DFT results

DFT (r2SCAN) gives Hf2RhHg3 in P4mm a cell volume (Z = 1) of 119.6 Å³.

DFT (r2SCAN) gives InGa2PAs2 in P3m1 a cell volume (6 atoms) of 142.5 Å³.

hybrid DFT (HSE06) predicts that GeSi6C in P3m1 has a cell volume (8 atoms) of 143.1 Å³.

SevenNet-l3i5+D3(BJ) (machine-learned potential) gives LiInSe2 in Pna2_1 a cell volume (Z = 4) of 413.2 Å³.